Simulation summary

With r2SCAN+rVV10 with HSE06 band edges, we obtain for Li$_{Zn}$ in Te1 Zn1 in P6$_3$mc (site 2b at 1/3 2/3 0.38) an acceptor level (0/−1) above E$_v$ of 0.08 eV and an acceptor level (0/−1) below E$_c$ of 2.25 eV. In experiments on Te1 Zn1 (F-43m), the defect level above the valence band is 60.5 meV (for Li, acceptor).